DFT results

In3Zn2Sr3 in Cmcm, no. 63
functional: DFT (r2SCAN)
bulk resistivity times mean free path along the axis where the product is largest: 36.5 ×10⁻¹⁶ Ω m²

AlZn2Au2MgSc2 in P-4m2, no. 115
functional: DFT (r2SCAN)
bulk resistivity times mean free path along the axis where the product is largest: 20.0 ×10⁻¹⁶ Ω m²

Fe4CeB4 in P4_2/n, no. 86
functional: DFT (r2SCAN)
bulk resistivity times mean free path along the axis where the product is largest: 42.1 ×10⁻¹⁶ Ω m²

Sn6Ta6Zr in P6/mmm, no. 191
functional: DFT (r2SCAN)
bulk resistivity times mean free path along the axis where the product is largest: 34.1 ×10⁻¹⁶ Ω m²

Ru5Pt4 in I4/mmm
functional: DFT (r2SCAN)
bulk resistivity times mean free path along the axis where the product is largest: 9.41 ×10⁻¹⁶ Ω m²

SbTe5 in P2/m
functional: r²SCAN+rVV10
bulk resistivity times mean free path along the axis where the product is largest: 105 ×10⁻¹⁶ Ω m²

Zn5CuRh6 in Immm, no. 71
functional: DFT (r2SCAN)
bulk resistivity times mean free path along the axis where the product is largest: 9.68 ×10⁻¹⁶ Ω m²

PtRh5Mn6 in Immm, no. 71
functional: DFT (r2SCAN)
bulk resistivity times mean free path along the axis where the product is largest: 31.4 ×10⁻¹⁶ Ω m²

CdBa2 in I4/mmm, no. 139
functional: r²SCAN+rVV10
bulk resistivity times mean free path along the axis where the product is largest: 23.7 ×10⁻¹⁶ Ω m²

ZnRu2Sc3 in P4/mmm, no. 123
functional: DFT (r2SCAN)
bulk resistivity times mean free path along the axis where the product is largest: 10.7 ×10⁻¹⁶ Ω m²

Pt3Pd2Eu in P6/mmm, no. 191
functional: DFT (r2SCAN)
bulk resistivity times mean free path along the axis where the product is largest: 14.0 ×10⁻¹⁶ Ω m²

ZnScY2 in Imm2, no. 44
functional: DFT (r2SCAN)
bulk resistivity times mean free path along the axis where the product is largest: 38.0 ×10⁻¹⁶ Ω m²

AsSe in Pmma, no. 51
functional: r²SCAN+rVV10
bulk resistivity times mean free path along the axis where the product is largest: 959 ×10⁻¹⁶ Ω m²

Ga3ThCa in Cmcm, no. 63
functional: DFT (r2SCAN)
bulk resistivity times mean free path along the axis where the product is largest: 81.9 ×10⁻¹⁶ Ω m²

Pd3Mg5 in P-62m, no. 189
functional: DFT (r2SCAN)
bulk resistivity times mean free path along the axis where the product is largest: 11.9 ×10⁻¹⁶ Ω m²

Zn6RuNi5 in Cmmm, no. 65
functional: DFT (r2SCAN)
bulk resistivity times mean free path along the axis where the product is largest: 14.6 ×10⁻¹⁶ Ω m²